Simulation summary

## AlInGa2O6 (P-3m1, trigonal)
PBEsol results
unit cell volume (10 atoms): 106.8 Å³
volume per atom: 10.68 Å³

## Hg2STe (P3m1, trigonal)
LDA results
unit cell volume (4 atoms): 116.0 Å³

## Li2MgTl (Fm-3m, cubic)
PET-OMAD-S (machine-learned potential) results
unit cell volume (Z = 4): 296.7 Å³
volume per atom: 18.55 Å³

## SrGa5 (P6/mmm, hexagonal)
PBEsol results
unit cell volume (Z = 1): 121.6 Å³

## Bi4SSe5 (Cm, monoclinic)
rev-vdW-DF2 results
unit cell volume: 570.7 Å³
number of formula units Z: 2

## wurtzite indium nitride
r²SCAN+rVV10 results
unit cell volume: 61.84 Å³
number of atoms in the cell: 4

## Ga6PAs2Sb3 (Pm, monoclinic)
PBEsol results
unit cell volume: 300.6 Å³
number of formula units Z: 1

## PbCuAgGeS3Se (P1, triclinic)
r2SCAN results
unit cell volume: 183.2 Å³
number of atoms in the cell: 8
volume per atom: 22.90 Å³

## zinc blende ZnSe
PET-MAD-S 1.6 (machine-learned potential) results
unit cell volume (8 atoms): 181.8 Å³

## scandium aluminate (R3c, rhombohedral)
PET-OMAD-S (machine-learned potential) results
unit cell volume (hexagonal axes, Z = 6): 292.5 Å³
volume per atom: 9.748 Å³

## Pb2Cd3STe4 (R3m, rhombohedral)
rMS-RPBEl results
unit cell volume (hexagonal axes, Z = 3): 1153 Å³

## Hg4ZnS4Se (R3m, rhombohedral)
r²SCAN+rVV10 results
unit cell volume (hexagonal axes, 30 atoms): 747.8 Å³

## NbPtAl (F-43m, cubic)
r2SCAN results
unit cell volume: 220.6 Å³
number of atoms in the cell: 12
volume per atom: 18.38 Å³

## ZnSc4Ge3O4 (P-4m2, tetragonal)
PBEsol results
unit cell volume: 184.0 Å³
number of formula units Z: 1
volume per atom: 15.33 Å³

## MgGa2GeN4 (I-4, tetragonal)
PBEsol results
unit cell volume (Z = 2): 184.6 Å³

## V2CP2 (C2/m)
HSE06+D3(BJ) results
unit cell volume: 107.3 Å³
number of formula units Z: 2